Simulation summary

Ta$_2$Au$_3$ in P4/nmm, No. 129 / r2SCAN meta-GGA / heat of formation -0.03 eV per atom
ordered ZnSe$_{0.25}$S$_{0.75}$ in P-43m, No. 215, manganese atom occupying a zinc lattice site / r²SCAN with HSE06 band edges / transition level ε(+1/0) measured from the VBM 0.12 eV / transition level ε(+1/0) measured down from the CBM 2.90 eV
LaBiSnO6 in P-31c, at 600 K / r2SCAN meta-GGA / κ$_L$ ∥ a (within one 100 nm grain) 2.8 W/m·K / grain-interior phonon thermal conductivity parallel to b at 100 nm grain size 2.8 W/m·K / single-grain lattice thermal conductivity κ$_l$ (c axis, 100 nm grain) 2.2 W/m·K
Pm-3m TmTl(100) on P4/nmm AcOBr(001) / r²SCAN+rVV10 (remark: this method failed a lab check: work of separation) / work of separation W$_{sep}$ 0.56 J/m2